Computed values

| formula | symmetry | theory | result |
|---|---|---|---|
| B4 Re1 Ta1 | P$\bar{6}$m2 | r2SCAN | magnetic moment 0.00 μB per formula unit |
| cesium tin iodide | C2/m | r2SCAN | magnetic moment 0.00 μB/formula unit |
| O2 Pb1 Zr2 | I4/mmm | HSE06 | M$_{tot}$ per f.u. 0.00 Bohr magnetons |
| In6 O12 Te1 | R$\bar{3}$ | r2SCAN | total spin moment per formula unit 0.00 μB |